PtSi₆₄ [R3̄m], O interstitial (Oᵢ) / r²SCAN / effective volume of one added oxygen atom 11.6 Å3 / change in total magnetic moment of the cell on adding one O atom 0.00 μB